PBEsol+DMFT gives Ru3Co2Cu in No. 156 an electronic heat capacity coefficient γ of 50.712 mJ/(mol K²).
PBEsol+DMFT gives LaScPd2InGa in No. 11 an electronic heat capacity coefficient γ of 7.386 mJ/(mol K²).
PBEsol+DMFT predicts that V3Cu2 in No. 139 has an electronic heat capacity coefficient γ of 12.100 mJ/(mol K²).
PBEsol+DMFT predicts that CoNiCuAl3(110) surface in No. 99 (8.1 Å film) has an electronic heat capacity coefficient γ of 9.702 mJ/(mol K²).
PBEsol+DMFT gives Ta2Cr2MoFe in No. 12 an electronic heat capacity coefficient γ of 33.330 mJ/(mol K²).
PBEsol+DMFT gives WRuCoNi in No. 47 (+2% biaxial strain in the (001) plane) an electronic heat capacity coefficient γ of 17.316 mJ/(mol K²).
PBEsol+DMFT predicts that WTiSn2S8 in C2/m has an electronic heat capacity coefficient γ of 13.49 mJ/(mol K²).
PBEsol+DMFT gives TiCo2Ga in I4/mmm an electronic heat capacity coefficient γ of 19.916 mJ/(mol K²).